crystal  space group  case  theory  cleavage energy E<sub>cl</sub> [J m⁻²]
ThOPo  P4/nmm  sheet, 2 layers  rVV10  0.47
ZrSnTe<sub>4</sub>  Cmc2<sub>1</sub>  sheet, 1 monolayer  r2SCAN+D3(BJ)  0.37
Cu<sub>2</sub>CrS<sub>4</sub>  I-42m  sheet, 1 monolayer  rVV10  0.41
PtS2Cl2  C2/m  sheet, 2 layers  rVV10  0.37
SnPt3S8  P2/m  sheet, 1 layer  rVV10  0.43
Ge<sub>2</sub>SSe  P2<sub>1</sub>/c  sheet, 2L  rev-vdW-DF2  0.52
SnPtS<sub>2</sub>Se<sub>2</sub>  C2/m  sheet, 1 monolayer  HSE06+D3  0.26
AsSBr  P2<sub>1</sub>/m  sheet, 1 monolayer  rVV10  0.30
Nb2CSTe  P3m1  sheet, 3 layers  rVV10  0.63
Pt<sub>3</sub>Sn<sub>2</sub>SeS<sub>9</sub>  Cm  sheet, 1 monolayer  r2SCAN+D3(BJ)  0.35
SnI<sub>2</sub>O<sub>6</sub>F<sub>2</sub>  P2<sub>1</sub>  sheet, 1 monolayer  r2SCAN+D3(BJ)  0.43
Bi<sub>2</sub>O<sub>2</sub>BrI  P4mm  sheet, 2L  r2SCAN+D3(BJ)  0.30
SiBiTe<sub>3</sub>  P-31m  sheet, 1 monolayer  DFT-LDA  0.19
Hf<sub>4</sub>SnS<sub>10</sub>  C2/m  sheet, 2L  HSE06+D3  0.25
TiSn<sub>3</sub>S<sub>8</sub>  P2/m  sheet, 1 monolayer  HSE06+D3  0.22
GaCl  C2/m  sheet, 3 layers  r2SCAN+D4  0.20
Cu<sub>2</sub>VS<sub>4</sub>  P-42m  sheet, 2L  DFT-LDA  0.27
BaBi<sub>2</sub>O<sub>4</sub>  C2/m  sheet, 2L  PET-OMat-S+D3(BJ) (machine-learned potential)  0.43
PbCN2  Pnma  sheet, 2 layers  DFT-LDA  0.52
Bi<sub>2</sub>O<sub>2</sub>ClBr  P4mm  sheet, 2L  PET-MAD-S 1.6+D3(BJ) (machine-learned potential)  0.40
SnTeS<sub>4</sub>  P2/m  sheet, 2L  r2SCAN+D3(BJ)-ATM  0.24
USeO5  P21/m  sheet, 2 layers  rVV10  0.55
Sb<sub>4</sub>STe<sub>5</sub>  Cm  sheet, 2L  r2SCAN+D4  0.25
ZrSnS<sub>2</sub>Se<sub>2</sub>  Pmn2<sub>1</sub>  sheet, 1 monolayer  rVV10  0.36
Hf<sub>3</sub>S<sub>2</sub>Se<sub>2</sub>Te<sub>2</sub>  C2  sheet, 2L  r2SCAN+D3(BJ)  0.31
VOBr<sub>2</sub>  Immm  sheet, 2L  r2SCAN+rVV10  0.28
NbS2F2  P-1  sheet, 2 layers  rVV10  0.33
bulk Janus 2H-MoSSe  -  sheet, 4L  r2SCAN+D3(BJ)  0.54
TlCuS  P4/nmm  sheet, 1 monolayer  r2SCAN+rVV10  0.46
NaAlP<sub>2</sub>Se<sub>6</sub>  C2  sheet, 3L  HSE06+D3  0.20
In<sub>3</sub>GaSe<sub>3</sub>S  Pm  sheet, 1 monolayer  SevenNet-l3i5+D3(BJ) (machine-learned potential)  0.27
FeOCl-type ZrNCl  -  sheet, 3L  r2SCAN+rVV10  0.23